r²SCAN predicts that Zr3DyN2 in C2/m has a cell volume V of 416.4 Å³ and a number of atoms in the cell of 24. r2SCAN+rVV10 predicts that C5H3NOS in P21/c has a unit-cell volume of 532.8 Å³ and a number of atoms in the cell of 44. SevenNet-0+D3(BJ) (machine-learned potential) predicts that W2S3Se in Cm has a cell volume (12 atoms) of 215.3 Å³ and a volume per atom of 17.94 Å³. PET-OMat-S (machine-learned potential) gives NbTaMoC3 in P-3m1 a cell volume (12 atoms) of 132.4 Å³. r2SCAN+rVV10 predicts that ZnOsLa2 in Fm-3m has a unit-cell volume (16 atoms) of 378.7 Å³ and a volume per atom of 23.67 Å³. r²SCAN predicts that Sc2GeO5 in C2/c has a volume of the conventional unit cell (96 atoms) of 1218 Å³. r2SCAN+rVV10 gives Tl4CsI5 in I4/m a conventional cell volume (20 atoms) of 895.0 Å³. rVV10 predicts that Ge3Sc2Se2Te4 in R3m has a unit-cell volume (hexagonal axes, Z = 3) of 928.7 Å³. GGA-PBEsol predicts that Al4ZnFeMn9B10 in Amm2 has a unit cell volume of 443.5 Å³ and a number of atoms in the cell of 50. GGA-PBE gives dinickel boride in I4/mcm a volume of the conventional unit cell of 105.6 Å³ and a number of formula units Z of 4. r²SCAN gives ZnMnSe2 in R-3m (remark: not the ground state) a unit cell volume (hexagonal axes, Z = 3) of 233.9 Å³ and a volume per atom of 19.49 Å³. GFN1-xTB (tight binding) gives HfZr3Se8 in P-4m2 a volume of the unit cell of 290.7 Å³, a number of formula units Z of 1 and a volume per atom of 24.22 Å³. r²SCAN predicts that Ir2BaB2 in Fddd has a cell volume V of 644.0 Å³ and a number of formula units Z of 8. BLYP gives Ir2YMgGe2 in P-3m1 a volume of the conventional unit cell of 112.6 Å³ and a number of formula units Z of 1. EAM (force field) predicts that Cu3Au-type Ni3Pt has a cell volume V (Z = 1) of 45.80 Å³ and a volume per atom of 11.45 Å³. LDA predicts that ZrSeTe in P3m1 has a unit cell volume of 78.19 Å³ and a number of formula units Z of 1.